Computed values

PBEsol+DMFT at 600 K gives Na<sub>4</sub>CuHgO<sub>3</sub> (P4/mmm, tetragonal) (double counting: following, bands: pbesol, kelvin: 600) a relative DMFT spectral weight of the magnetic ions at the poorer gap edge (taken as 0 for no gap or a gap set by a wide band) of 0.00 % and an electronic heat capacity coefficient by DMFT of 6.3 mJ/(mol K²).
PBEsol+DMFT gives NbSn<sub>2</sub>S<sub>3</sub>Se<sub>3</sub> (R3, rhombohedral) a Sommerfeld coefficient of 4.869 mJ/(mol K²).
PBEsol+DMFT predicts that W2NbAl5 (I4/mmm) (on the lattice of Ti2NbAl5) has a Sommerfeld coefficient of 11.568 mJ/(mol K²).
PBEsol+DMFT gives Ru<sub>4</sub>Ag<sub>2</sub>CuNi<sub>5</sub> (Cm, monoclinic) (ordered, space group Cm, 44% unlike pairs) a Sommerfeld coefficient of 96.76 mJ/(mol K²).
DFT (r2SCAN) predicts that Ba3Pt2Zn (Pnma) has an energy above hull (E<sub>hull</sub>) of 26 meV/atom, a cohesive energy (E<sub>coh</sub>) of 3.86 eV atom⁻¹, a D(E<sub>F</sub>) of 0.47 per eV per atom, a bare Sommerfeld coefficient of 6.60 mJ/(mol K²), a ρ of 7.63 g/cm^3 and a formation enthalpy with spin-orbit coupling of -0.667 eV atom⁻¹.
DFT (r2SCAN) gives Ta<sub>2</sub>V<sub>3</sub>Ga (R-3m, rhombohedral) an energy above hull (E<sub>hull</sub>) of 41 meV/atom, a cohesive energy (E<sub>coh</sub>) of 5.65 eV atom⁻¹, a D(E<sub>F</sub>) of 0.99 per eV per atom, a bare Sommerfeld coefficient of 13.98 mJ/(mol K²), a ρ of 10.84 g/cm^3 and a formation enthalpy with spin-orbit coupling of -0.193 eV atom⁻¹.
DFT (r2SCAN) predicts that Sc<sub>2</sub>NiPd (Fm-3m, cubic) has an energy above hull (E<sub>hull</sub>) of 20 meV/atom, a cohesive energy (E<sub>coh</sub>) of 4.87 eV atom⁻¹, a D(E<sub>F</sub>) of 0.62 per eV per atom, a bare Sommerfeld coefficient of 5.88 mJ/(mol K²) and a ρ of 6.30 g/cm^3.
PBEsol+DMFT predicts that MgFe<sub>6</sub>Ge<sub>6</sub> (P6/mmm, hexagonal) has a Sommerfeld coefficient of 191.8 mJ/(mol K²).
DFT (r2SCAN) predicts that Au<sub>7</sub>In<sub>2</sub>Ge<sub>2</sub> (C2/m, monoclinic) has an energy above hull (E<sub>hull</sub>) of 47 meV/atom, a cohesive energy (E<sub>coh</sub>) of 3.38 eV atom⁻¹, a D(E<sub>F</sub>) of 0.30 per eV per atom, a bare Sommerfeld coefficient of 7.7 mJ/(mol K²), a ρ of 13.43 g/cm^3 and a formation enthalpy with spin-orbit coupling of -0.063 eV atom⁻¹.
DFT (r2SCAN) gives La2Au4Al3 (Cmce) an energy above hull (E<sub>hull</sub>) of 116 meV/atom, a cohesive energy (E<sub>coh</sub>) of 4.32 eV atom⁻¹, a D(E<sub>F</sub>) of 0.48 per eV per atom, a bare Sommerfeld coefficient of 10.17 mJ/(mol K²), a ρ of 10.15 g/cm^3 and a formation enthalpy with spin-orbit coupling of -0.749 eV atom⁻¹.
DFT (r2SCAN) predicts that CaRuAs2 (P4/nmm) has an energy above hull (E<sub>hull</sub>) of 76 meV/atom, a cohesive energy (E<sub>coh</sub>) of 4.30 eV atom⁻¹, a D(E<sub>F</sub>) of 0.37 per eV per atom, a bare Sommerfeld coefficient of 3.52 mJ/(mol K²) and a ρ of 5.92 g/cm^3.
DFT (r2SCAN) gives Ag<sub>8</sub>ZnGa<sub>2</sub> (C2/m, monoclinic) an energy above hull (E<sub>hull</sub>) of 28 meV/atom, a cohesive energy (E<sub>coh</sub>) of 2.73 eV atom⁻¹, a D(E<sub>F</sub>) of 0.24 per eV per atom, a bare Sommerfeld coefficient of 6.3 mJ/(mol K²) and a ρ of 9.64 g/cm^3.